Simulation summary

According to EAM (force field), Ta4W (space group R-3m) (-1.5% uniaxial strain along [11-20]) has a lowest Γ-point phonon frequency excluding acoustic modes (imaginary reported as negative) of 112.7 cm⁻¹.

At the DFT-PBEsol level, Gd2Si2O7 (space group C2/m) shows a lowest Γ-point phonon frequency excluding acoustic modes (imaginary reported as negative) of 75.61 cm⁻¹.